1. Sc₄CS₂ (Cmmm): r2SCAN meta-GGA N_3d(EF) of Sc in states/(eV·Sc atom) 0.67, N_2p(EF) of C in states/(eV·C atom) 0.053, N_3p(EF) of S in states/(eV·S atom) 0.043